Calculated properties

Compound  Symmetry  Functional  DOS at the Fermi level (SOC included) [per eV per atom]
monoclinic Ba₃Ce₂UN₆  C2/m, monoclinic  DFT-r2SCAN  0.46